Computed values

## tetragonal Pr2Pd2O5 (P42/m)
r2SCAN results
remark: 4f levels left out
E_hull: 0.0 meV/atom
mass per unit volume: 7.69 g cm⁻³

## AgH3F6 (P-1)
r2SCAN+rVV10 results
E_hull: 27 meV/atom
cohesive energy: 3.00 eV atom⁻¹
mass per unit volume: 3.52 g cm⁻³

## monoclinic K2HfSe3 (C2/m)
r2SCAN+rVV10 results
E_hull: 0.0 meV/atom
cohesive energy: 4.34 eV atom⁻¹
mass per unit volume: 4.91 g cm⁻³
formation energy per atom including spin-orbit coupling: -1.568 eV atom⁻¹

## rhombohedral La2NiMnO6 (R-3)
r2SCAN+U results
E_hull: 0.0 meV/atom
mass per unit volume: 6.96 g cm⁻³

## rhombohedral Bi6GeSe10 (R-3m)
r2SCAN+rVV10 results
E_hull: 12 meV/atom
cohesive energy: 3.13 eV atom⁻¹
mass per unit volume: 7.33 g cm⁻³
formation energy per atom including spin-orbit coupling: -0.313 eV atom⁻¹

## trigonal RbKSeS (P3m1)
r2SCAN+rVV10 results
E_hull: 19 meV/atom
cohesive energy: 2.98 eV atom⁻¹
mass per unit volume: 2.89 g cm⁻³

## triclinic KAg2NpCl8 (P-1)
r2SCAN+U results
E_hull: 38 meV/atom
mass per unit volume: 3.62 g cm⁻³

## monoclinic CaWO4 (P2/c)
r2SCAN results
E_hull: 33 meV/atom
cohesive energy: 6.41 eV atom⁻¹
mass per unit volume: 6.27 g cm⁻³
formation energy per atom including spin-orbit coupling: -2.834 eV atom⁻¹
expt.: CaWO4 (I41/a): formation enthalpy -392.5 kcal/mol (298 K); CaWO4 (scheelite, I41/a): density 6.06 g/cm³ (298 K)

## NaRaIrH6 (F-43m)
r2SCAN results
E_hull: 0.0 meV/atom
cohesive energy: 3.21 eV atom⁻¹
mass per unit volume: 5.85 g cm⁻³
formation energy per atom including spin-orbit coupling: -0.579 eV atom⁻¹

## monoclinic CsBaNbSe4 (P21/m)
r2SCAN+rVV10 results
E_hull: 0.0 meV/atom
cohesive energy: 4.49 eV atom⁻¹
mass per unit volume: 4.62 g cm⁻³

## monoclinic Pb2Cu(AsO4)2 (C2/m)
r2SCAN+U results
E_hull: 17 meV/atom
mass per unit volume: 6.10 g cm⁻³
formation energy per atom including spin-orbit coupling: -1.354 eV atom⁻¹

## monoclinic La2MnTiO6 (P21/c)
r2SCAN+U results
E_hull: 0.0 meV/atom
mass per unit volume: 6.19 g cm⁻³

## rhombohedral KIn2NpCl6 (R3)
r2SCAN+rVV10 results
E_hull: 80 meV/atom
cohesive energy: 3.71 eV atom⁻¹
mass per unit volume: 3.77 g cm⁻³
formation energy per atom including spin-orbit coupling: -1.786 eV atom⁻¹

## monoclinic Cs2RbPuBr6 (P21/c)
r2SCAN+U results
E_hull: 9 meV/atom
mass per unit volume: 4.11 g cm⁻³

## NaB3H8 (Pmmn)
r2SCAN+rVV10 results
E_hull: 62 meV/atom
cohesive energy: 3.43 eV atom⁻¹
mass per unit volume: 1.04 g cm⁻³

## C18H15IO (P21)
r2SCAN+rVV10 results
E_hull: 234 meV/atom
cohesive energy: 5.07 eV atom⁻¹
mass per unit volume: 1.77 g cm⁻³
formation energy per atom including spin-orbit coupling: 0.022 eV atom⁻¹

## orthorhombic BeSnAsP (I212121)
r2SCAN results
E_hull: 8 meV/atom
cohesive energy: 3.60 eV atom⁻¹
mass per unit volume: 4.61 g cm⁻³
formation energy per atom including spin-orbit coupling: -0.267 eV atom⁻¹

## tetragonal Sm4Si2O7S3 (I41/amd)
r2SCAN results
remark: 4f levels left out
E_hull: 0.0 meV/atom
mass per unit volume: 5.88 g cm⁻³
expt.: density 5.89 g/cm³ (single crystal, calculated from the X-ray cell)

## monoclinic LaAlGeO5 (C2/c)
r2SCAN results
E_hull: 28 meV/atom
cohesive energy: 6.14 eV atom⁻¹
mass per unit volume: 5.52 g cm⁻³

## rhombohedral RbLi2PuCl6 (R-3)
r2SCAN+U results
E_hull: 34 meV/atom
mass per unit volume: 3.04 g cm⁻³

## orthorhombic KMg(NH)(NH2) (Pnma)
r2SCAN results
E_hull: 0.0 meV/atom
cohesive energy: 3.32 eV atom⁻¹
mass per unit volume: 1.86 g cm⁻³

## monoclinic KIn3Br4 (P2/c)
r2SCAN+rVV10 results
E_hull: 40 meV/atom
cohesive energy: 2.86 eV atom⁻¹
mass per unit volume: 4.39 g cm⁻³

## orthorhombic K2CoTiS4 (Fddd)
r2SCAN+rVV10 results
E_hull: 13 meV/atom
cohesive energy: 4.32 eV atom⁻¹
mass per unit volume: 2.56 g cm⁻³

## ReO3-type ScF3
r2SCAN results
E_hull: 0.0 meV/atom
cohesive energy: 5.92 eV atom⁻¹
mass per unit volume: 2.59 g cm⁻³
expt.: cohesive energy 5.86 eV per atom (heats of formation), density 2.5 g/cm³

## triclinic MgMn5Ti(PO4)6 (P1)
r2SCAN+U results
E_hull: 53 meV/atom
mass per unit volume: 3.38 g cm⁻³

## triclinic C11H16Cl3N5Pd (P-1)
r2SCAN+rVV10 results
E_hull: 199 meV/atom
cohesive energy: 4.50 eV atom⁻¹
mass per unit volume: 1.98 g cm⁻³

## triclinic C32H26N2O2S4 (P-1)
r2SCAN+rVV10 results
E_hull: 157 meV/atom
cohesive energy: 5.15 eV atom⁻¹
mass per unit volume: 1.51 g cm⁻³

## α-Co2P2O7 (P21/c)
r2SCAN+U results
E_hull: 0.0 meV/atom
mass per unit volume: 3.98 g cm⁻³

## rhombohedral Na3CeSc3Se8 (R-3m)
r2SCAN+rVV10 results
E_hull: 46 meV/atom
cohesive energy: 4.61 eV atom⁻¹
mass per unit volume: 4.39 g cm⁻³

## CsTmZnSe3 (Cmcm)
r2SCAN+rVV10 results
remark: 4f levels left out
E_hull: 0.0 meV/atom
mass per unit volume: 5.78 g cm⁻³
expt.: density 5.711 g/cm³ (orthorhombic, 153 K, X-ray density from lattice parameters)

## antifluorite Rb2O (Fm-3m)
r2SCAN+rVV10 results
E_hull: 0.0 meV/atom
cohesive energy: 2.63 eV atom⁻¹
mass per unit volume: 4.14 g cm⁻³
expt.: cohesive energy 177.8 kcal/mol, density 4 g/cm³ (cubic, 298 K)

## SrCaY4S8 (R3m)
r2SCAN+rVV10 results
E_hull: 136 meV/atom
cohesive energy: 5.62 eV atom⁻¹
mass per unit volume: 3.21 g cm⁻³